When monoclinic AgScCl4 (C2/m) is calculated with r2SCAN+rVV10, the conventional cell volume is 290.8 Å³, the number of formula units Z is 2 and the volume per atom is 24.23 Å³.
We ran r2SCAN+U on orthorhombic Cu2Co2O3 (Amm2) and found that its unit-cell volume (Z = 2) is 173.3 Å³.
When Li2InIrS4 (R-3m) is calculated with r2SCANh, the cell volume (hexagonal axes, 24 atoms) is 412.6 Å³.
We ran DFT (r2SCAN) on rhombohedral Bi3InS6 (R3m) and found that its conventional cell volume (hexagonal axes, 30 atoms) is 789.6 Å³.
When tetragonal CaCu2As2 (I4/mmm) is calculated with DFT (r2SCAN), the cell volume V is 178.3 Å³ and the number of formula units Z is 2.
We ran DFT (r2SCAN) on cubic Cs3CoF6 (Fm-3m) and found that its volume of the conventional unit cell is 795.2 Å³ and its number of atoms in the cell is 40.
When NaLi5Mo2Te3Se4 (P312) is calculated with r2SCAN+rVV10, the cell volume V is 654.6 Å³ and the number of formula units Z is 2.
We ran r2SCAN+D3(BJ) on monoclinic TiMo2S3Se3 (Cm) and found that its unit-cell volume (Z = 2) is 349.8 Å³.